Simulation summary

* Ta6VMo (I4/mmm): r2SCAN meta-GGA states at Fermi level with spin-orbit coupling 0.96 per eV per atom
* zirconium tantalum sulfide Zr₂TaS₆ (C2/m): r2SCAN+rVV10 states at Fermi level with spin-orbit coupling 0.29 per eV per atom, cohesive energy with spin-orbit coupling 5.78 eV/atom